Simulation summary

| Crystal | Space group | Case | Method | Calculated band-gap energy [eV] |
|---|---|---|---|---|
| SnC6Si | Amm2 | +1% uniaxial strain along [010] | HSE | 0.00 |
| benavidesite (Pb$_4$MnSb$_6$S$_{14}$) | - | - | HSE | 1.79 |
| KNiUS3 | Cmcm | - | HSE | 1.75 |
| YAu3 | P63/mmc | - | HSE | 0.00 |
| MgV$_2$O$_2$F$_6$ | C2, No. 5 | - | HSE | 3.20 |
| PaH$_2$Te | Pmmn, No. 59 | - | r²SCAN | 0.00 |
| WSi$_8$ | I4/mmm, No. 139 | on the lattice of WAl8 | r²SCAN+SOC | 0.00 |
| ordered Cs$_{0.5}$K$_{0.5}$NbO$_3$ | R3m, No. 160 | - | ωB97X | 9.66 |
| Cu(O$_2$)F$_3$ | P2/m, No. 10 | - | HSE | 0.87 |
| Y$_4$ScZn | P4/mmm, No. 123 | - | r²SCAN | 0.00 |
| Ti$_3$Cu$_2$ | I4/mmm, No. 139 | - | BEEF-vdW | 0.00 |
| LaCu$_2$Ge$_2$ | I4/mmm, No. 139 | - | r²SCAN | 0.00 |